First-principles data

Formula, Space group, Case, Functional, Remark, Result
C28H28Cl6Fe2N4O2S2, "P-1, No. 2", 57Fe Mössbauer parameters, r²SCAN+rVV10, -, Fe isomer shift δ (vs. α-Fe) 0.39 mm/s; quadrupole splitting (QS) at the Fe site 1.80 mm/s; iron electric field gradient (Vzz) 10.7 ×10²¹ V/m²; asymmetry parameter of the electric field gradient at Fe 0.23
Ti5Co4Ir, P4/mmm, -, r2SCAN meta-GGA, "metallic, and in good metals electrons carry most of the heat", B/G 1.89; longitudinal wave speed cL 6.09 km s⁻¹; speed of sound (transverse waves) 3.39 km s⁻¹; mean sound velocity vm 3.78 km s⁻¹; Debye temperature 471 K; minimum phonon thermal conductivity 1.3 W m-1 K-1